{"compound": "β-silicon nitride", "space_group": "P6_3/m", "system": "P_Si defect", "method": "r2SCAN", "remark": "some electrons of P_Si(-3) may be the host's own", "transition level above valence band (-1/-3) [eV]": 4.32}
{"compound": "tantalum oxyphosphate (TaO(PO4))", "space_group": "Pnma", "system": "V_O defect, site at 0 0 0, multiplicity 4, Wyckoff letter a", "method": "DD-RSH-CAM", "remark": "further charges may be stable; By its imaginary polar vibration the perfect crystal would distort at 0 K, and these numbers are for the undistorted form", "transition level above valence band (+2/+1) [eV]": 5.25, "transition level below conduction band (+2/+1) [eV]": 1.33, "transition level above valence band (+1/0) [eV]": 5.51, "transition level below conduction band (+1/0) [eV]": 1.06}
{"compound": "SnS2", "space_group": "Fd-3m", "system": "Sn on S's site", "method": "HSE06", "remark": "further charges may be stable", "transition level above valence band (+4/+2) [eV]": 1.30, "transition level below conduction band (+4/+2) [eV]": 0.78, "transition level above valence band (+2/0) [eV]": 1.75, "transition level below conduction band (+2/0) [eV]": 0.32, "transition level above valence band (0/-2) [eV]": 2.06, "transition level below conduction band (0/-2) [eV]": 0.01}
{"compound": "Sr3O(CO4)", "space_group": "I4/mcm", "system": "N on O's site, site 16l at 0.12 0.62 0.33", "method": "HSE06", "transition level above valence band (+2/+1) [eV]": 1.05, "transition level below conduction band (+2/+1) [eV]": 5.53, "transition level above valence band (+1/0) [eV]": 1.28, "transition level below conduction band (+1/0) [eV]": 5.30, "transition level above valence band (0/-1) [eV]": 2.34, "transition level below conduction band (0/-1) [eV]": 4.24}
{"compound": "KBOF2", "space_group": "P2_1/c", "system": "V_O defect, site multiplicity 4, Wyckoff letter e, coordinates 0.14 0.24 0.63", "method": "DD-RSH-CAM", "remark": "further charges may be stable", "transition level above valence band (+2/0) [eV]": 6.12, "transition level below conduction band (+2/0) [eV]": 5.92}
{"compound": "MgHgSn2P4", "space_group": "I-4", "system": "Al on Sn's site, site 2b at 0 0 0.5", "method": "HSE06", "transition level above valence band (0/-1) [eV]": 0.03, "transition level below conduction band (0/-1) [eV]": 1.32}
{"compound": "aluminum nitride (AlN)", "space_group": "P4_2/mnm", "system": "C_N defect", "method": "HSE06", "transition level above valence band (+1/0) [eV]": 0.69, "transition level below conduction band (+1/0) [eV]": 4.52, "transition level above valence band (0/-1) [eV]": 1.84, "transition level below conduction band (0/-1) [eV]": 3.37}
{"compound": "4H-SiC", "space_group": "P63mc", "system": "N on C's site next to interstitial O", "method": "HSE06", "transition level above valence band (+1/-1) [eV]": 1.89, "transition level below conduction band (+1/-1) [eV]": 1.25}